Calculated properties

| Compound | Symmetry | System | Functional | Result |
|---|---|---|---|---|
| Ag3Sn with Ni substituted for 1 of the 18 Ag atoms and Zn for 1 of the 6 Sn atoms | - | - | r2SCAN | (V_compound − V_elements)/V_elements -4.97 %; enthalpy of formation from the elements 0.00723 eV/atom; energy relative to the lowest-energy decomposition products 0.044 eV/atom |
| Sr3Cu4Al2 | C2/m, #12 | - | r2SCAN | energy above the hull (EAH) 35 meV/atom; cohesive energy Ec 3.32 eV per atom; total density of states (TDOS) at EF 0.47 per eV per atom; Sommerfeld constant without mass enhancement 9.99 mJ/(mol K²); mass density 4.62 g/cm3 |
| Sc6PS2 | C2/m, #12 | - | r2SCAN | energy above the hull (EAH) 73 meV/atom; cohesive energy Ec 4.99 eV per atom; total density of states (TDOS) at EF 0.57 per eV per atom; Sommerfeld constant without mass enhancement 12.15 mJ/(mol K²); mass density 3.18 g/cm3 |
| HfWCr | Imma | - | r2SCAN | energy above the hull (EAH) 63 meV/atom; cohesive energy Ec 5.96 eV per atom; total density of states (TDOS) at EF 0.40 per eV per atom; Sommerfeld constant without mass enhancement 2.82 mJ/(mol K²); mass density 13.84 g/cm3; formation energy with SOC -0.017 eV per atom |
| Ba6Ir2In | Immm, #71 | - | r2SCAN | energy above the hull (EAH) 72 meV/atom; cohesive energy Ec 3.46 eV per atom; total density of states (TDOS) at EF 0.51 per eV per atom; Sommerfeld constant without mass enhancement 10.89 mJ/(mol K²); mass density 6.24 g/cm3; formation energy with SOC -0.235 eV per atom |
| TiGe | P63/mmc, #194 | - | PBEsol+DMFT | electronic specific-heat coefficient γ 2.024 mJ/(mol K²) |
| SrYFe2O6 | Pmn21, #31 | - | r2SCAN+U | energy above the hull (EAH) 36 meV/atom; total density of states (TDOS) at EF 0.21 per eV per atom; Sommerfeld constant without mass enhancement 4.9 mJ/(mol K²); mass density 5.59 g/cm3 |
| Ca2MgPd3Sb4 | P-4m2 | - | r2SCAN | energy above the hull (EAH) 69 meV/atom; cohesive energy Ec 3.59 eV per atom; total density of states (TDOS) at EF 0.39 per eV per atom; Sommerfeld constant without mass enhancement 9.1 mJ/(mol K²); mass density 6.52 g/cm3; formation energy with SOC -0.745 eV per atom |
| SrCaPd5As2 | P4/mmm, #123 | - | r2SCAN | energy above the hull (EAH) 44 meV/atom; cohesive energy Ec 4.11 eV per atom; total density of states (TDOS) at EF 0.38 per eV per atom; Sommerfeld constant without mass enhancement 8.10 mJ/(mol K²); mass density 7.92 g/cm3 |
| LaRhIn2 | Cmcm, #63 | - | PBEsol+DMFT | electronic specific-heat coefficient γ 4.400 mJ/(mol K²) |
| RuIr | P4/nmm, #129 | - | PBEsol+DMFT | electronic specific-heat coefficient γ 4.718 mJ/(mol K²) |
| Cs2PO3F | Pnma, #62 | - | r2SCAN | S_vib(50 K) 46.9 J/(mol K); S_vib(100 K) 102.9 J/(mol K); S_vib(200 K) 175.0 J/(mol K); S_vib(298 K) 225.4 J/(mol K); S_vib(600 K) 328.3 J/(mol K); S_vib(1000 K) 411.6 J/(mol K) |
| Co2Pt2NiAl5 | Amm2, #38 | uniaxially strained by +1.2% along [010] | PBEsol+DMFT | electronic specific-heat coefficient γ 12.88 mJ/(mol K²) |
| CsCl-type LiPd | Pm-3m | - | PBEsol | mean linear expansion coefficient α at 300 K 18.58 ppm/°C; thermodynamic Grüneisen parameter γth at 300 K 1.705; heat capacity at constant pressure (300 K) 44.38 J/(mol K); entropy at 298.15 K 56.00 J/(mol K) |
| CSi3 | P-3m1, #164 | - | PBEsol | lowest ω_opt(Γ) (< 0 if imaginary) 90.80 cm-1; mean linear expansion coefficient α at 300 K -2.387 ppm/°C; thermodynamic Grüneisen parameter γth at 300 K -0.344; heat capacity at constant pressure (300 K) 73.72 J/(mol K); entropy at 298.15 K 75.04 J/(mol K) |
| NiPt3Al | Cm | - | PBEsol+DMFT | electronic specific-heat coefficient γ 17.170 mJ/(mol K²) |
| FeNiP | P-62m, #189 | in the unit cell of FeNiAs | PBEsol+DMFT | electronic specific-heat coefficient γ 48.00 mJ/(mol K²) |
| Sc2MnGe2 | P4/mbm, #127 | - | r2SCAN | energy above the hull (EAH) 25 meV/atom; cohesive energy Ec 4.55 eV per atom; total density of states (TDOS) at EF 0.41 per eV per atom; Sommerfeld constant without mass enhancement 4.85 mJ/(mol K²); mass density 5.30 g/cm3 |
| Ga4Si3P4N12 | P-43n, #218 | - | first-order quasi-harmonic phonons in HSE06 (with r2SCAN's k-mesh correction) | average linear thermal expansion coefficient at 300 K (HSE06) 2.1 ppm/°C; HSE06 average coefficient of linear thermal expansion between 300 and 1000 K 3.4 ppm/°C; Grüneisen γ (300 K, HSE06) 0.54; isochoric temperature derivative of pressure at 300 K from the HSE06 hybrid functional 1.09 MPa/K; HSE06 bulk modulus (Reuss average) at 300 K 176.1 GPa; heat capacity at constant pressure at 300 K by HSE06 340 J/(mol K) |
| Ca5CoO6 | C2/m, #12 | - | r2SCAN+U | CV at 50 K 26 J/(mol K); CV at 100 K 102 J/(mol K); CV at 200 K 208 J/(mol K); CV at 298 K 251 J/(mol K); CV at 600 K 286 J/(mol K); CV at 1000 K 294 J/(mol K) |
| SrRhGa | P4/nmm | -1.5% biaxial strain in the (001) plane | PBEsol+DMFT | electronic specific-heat coefficient γ 1.989 mJ/(mol K²) |
| YNi2Mg3 | P6/mmm, #191 | - | PBEsol+DMFT | electronic specific-heat coefficient γ 9.198 mJ/(mol K²) |
| Sc2CrC2 | C2/m, #12 | - | PBEsol+DMFT | electronic specific-heat coefficient γ 10.775 mJ/(mol K²) |
| ordered Hf0.5Ti0.5TaGe | I4mm, #107 | - | PBEsol+DMFT | electronic specific-heat coefficient γ 3.390 mJ/(mol K²) |